Computed values

crystal	space group	method	result
ZrCoRhSi2	I-4m2	r²SCAN	3p orbital population per Si atom (occupied states) 2.9; mean energy of the filled silicon 3p states measured from the Fermi level -4.26 eV
tetragonal La$_{2}$Rh$_{4}$SnSb$_{3}$	#115	r²SCAN	5d orbital population per La atom (occupied states) 2.1; mean energy of the filled lanthanum 5d states measured from the Fermi level -2.41 eV; 4f orbital population per La atom (occupied states) 0.2; mean energy of the filled lanthanum 4f states measured from the Fermi level -1.80 eV; 4d orbital population per Rh atom (occupied states) 8.5; mean energy of the filled rhodium 4d states measured from the Fermi level -2.62 eV